Within DFT (r2SCAN), LaPdGa₃Ge in I4mm is found to have a position of the reflectivity dip of 720 nm and a reflectance at the dip of 52 %. Within HSE06 with spin–orbit coupling, Cu2ZnGeTe4 in I-4 is found to have an intrinsic thermopower at 300 K of -110 uV/K, an intrinsic thermopower at 600 K of -56 uV/K and an intrinsic thermopower at 900 K of -26 uV/K. Within r²SCAN+rVV10, RhPtAu2Bi6 in P21/c is found to have a mean Bader atomic volume of rhodium of 19.6 Å³, a mean Bader atomic volume of platinum of 23.9 Å³, a mean Bader atomic volume of gold of 23.8 Å³ and a mean Bader atomic volume of bismuth of 26.4 Å³. LuInO3 in P63cm was studied in G0W0 with spin-orbit coupling, where its calculated energy gap equals 3.68 eV. Within DFT (r2SCAN), ScZr3Ti2 in P-62m is found to have a reflectivity at 450 nm of 60 %, a reflectivity at 550 nm of 58 %, a reflectivity at 633 nm of 57 % and a reflectivity at 650 nm of 57 %. Na₂SnBrI₃ in I4mm was studied in r²SCANh, where its calculated energy gap equals 1.63 eV. Within DFT (r2SCAN), tetragonal Heusler Rh₂FeSb(001) (terminated by a half-occupied layer of FeSb over 2 Rh) is found to have a local moment on the iron atoms nearest the surface of 3.35 μB. Within r²SCAN+U+rVV10, In₃CrCl₆ in R3̄c is found to have a conduction-band effective mass of 3.40 m_e. CI4 in I-42m was studied in B3LYP, where its calculated lowest direct bandgap equals 2.388 eV. Within hybrid DFT (HSE06), Ag₅In in P6̄2m is found to have a DOS within ~0.2 eV of E_F of 0.225 states/eV per atom. Fr₂NiCl₅ in P4/mmm was studied in r²SCAN+U+rVV10, where its calculated energy gap equals 0.72 eV. Within the study of a defect (r²SCAN, against HSE06's band edges), Sn incorporated on the B sublattice in NaB₃ in P4/mbm is found to have a defect formation energy E_f (E_F at midgap, most favorable chemical potentials) of 5.11 eV and a formation energy of the defect on its preferred site (Fermi level at midgap, most favourable chemical potentials) of 5.11 eV. ordered K₁.₅Na₀.₅Se in Ibam was studied in hybrid DFT (HSE06), where its calculated minimum direct band gap equals 2.96 eV and its calculated band gap in the presence of spin-orbit coupling equals 2.88 eV. Within MGGAC, CaPtGeSi2 in I4mm is found to have a DOS within ~0.2 eV of E_F of 0.258 states/eV per atom. Within DFT (r2SCAN), K6Si2O7 in P21/c is found to have a conduction-band effective mass of 0.50 m_e. Within optPBE-vdW, ordered Ba₀.₇₅Sr₀.₂₅O in Cmmm is found to have a mean atomic volume of 20.7 Å^3/atom. Within DFT (r2SCAN), KNa2Zn2F7 in I4/mmm is found to have a valence-band separation E_v1 − E_v2 of 0.00 eV. Within DFT (r2SCAN), GeSiO4 in P3121 is found to have a Fröhlich α for holes of 7.1 and a Fröhlich coupling constant α_e of 1.8. In₃WO₇ in P1 was studied in r²SCAN+U, where its single-crystal elastic constant C11 equals 254 GPa, its single-crystal elastic constant C12 equals 127 GPa, its single-crystal elastic constant C13 equals 135 GPa, its single-crystal elastic constant C22 equals 247 GPa, its single-crystal elastic constant C23 equals 128 GPa and its single-crystal elastic constant C33 equals 295 GPa. Within DFT (PBEsol), δ-AuSn in P6₃/mmc is found to have a DOS within ~0.2 eV of E_F of 0.328 states/eV per atom and an avg. Fermi velocity v_F of 11.53 10⁵ m/s. A neutral vacancy on the Sr sublattice in SrSi₂O₅ in Cmce (under strontium-rich conditions) was studied in DFT (r2SCAN), where its energy of formation with atoms fixed at their unrelaxed positions equals 10.70 eV. SrCuCo₂F₈(010) in Cmmm (film thickness 10.8 Å) was studied in DFT (r2SCAN) (remark: doubtful), where its magnetic moment equals 0.58 μ_B/atom. Cs4HTeI in I4mm was studied in r²SCAN+rVV10, where its electron density-of-states effective mass equals 0.43 m_e, its effective density of states at the conduction band edge at 300 K equals 7e+18 per cm³, its energy separation to the next conduction band equals 0.26 eV, its effective hole mass equals 2.7 m_e, its density of states effective mass of holes equals 6.0 m_e and its effective valence band density of states (300 K) equals 3.7e+20 per cm³. Cd3Mn2SeTe4 in I-4m2 (on the lattice of Cd3Zn2SeTe4) was studied in DFT (r2SCAN), where its calculated energy gap equals 0.91 eV. Within DFT (r2SCAN), Ru₂Ge₃ in Pbcn is found to have a vibrational Helmholtz free energy at 50 K of 36 meV/atom, a vibrational Helmholtz free energy at 100 K of 33 meV/atom, a vibrational Helmholtz free energy at 200 K of 17 meV/atom, a vibrational Helmholtz free energy at 298 K of -9 meV/atom, a vibrational Helmholtz free energy at 600 K of -131 meV/atom and a vibrational Helmholtz free energy at 1000 K of -352 meV/atom. Hf₃Hg₂C₂ in R3̄m was studied in DFT (r2SCAN), where its calculated density equals 13.79 g/cm³, its E_compound − E_competing phases equals -5 meV/atom, its E_coh per atom equals 5.78 eV/atom and its N(E_F) equals 0.22 per eV per atom. BaSrSn in F4̄3m (temperature: 300) was studied in DFT (r2SCAN), where its phonon thermal conductivity along the c axis at 300 K from r2SCAN Boltzmann transport calculations equals 2.15 W/m·K. A neutral vacancy on the C sublattice (site 1 of 2) in HfTa₅C₆ in C2/m (36-atom supercell) was studied in SG4, where its DOS within ~0.4 eV of E_F equals 0.303 states/eV per atom. BaYCuTe₃ in Cmcm was studied in hybrid DFT (HSE06), where its calculated energy gap equals 1.22 eV. F-43m LiAlSi(110) on I41/amd HfSiO4(100) was studied in r²SCAN+rVV10 with HSE06 band edges, where its VBM of LiAlSi relative to HfSiO₄ equals 5.08 eV and its CBM of LiAlSi relative to HfSiO₄ equals -1.74 eV. Within DFT (r2SCAN), a-B₉Fe₇₆Nb₂Si₁₃ (remark: a learned potential made the glass; this method failed its lab check) is found to have a vibrational thermal conductivity at 300 K of 0.93 W/m·K. Within DFT (r2SCAN), BaPaUO₆ in P3̄1c is found to have a U-projected spin moment magnitude from a calculation with spin-orbit coupling of 0.82 μB and a net spin magnetisation including spin-orbit coupling of 0.93 μB per formula unit.